First-principles data

Calculations on tetragonal Cd$_2$GeSiSb$_4$ in I$\bar{4}$, No. 82 with HSE06 yield a unit cell volume of 494.1 Å³ and a number of formula units Z of 2.
Calculations on rhombohedral Y$_2$ScLaO$_6$ in R3, No. 146 with PBE yield a volume of the unit cell (hexagonal axes) of 441.3 Å³, a number of atoms in the cell of 30 and a volume per atom of 14.71 Å³.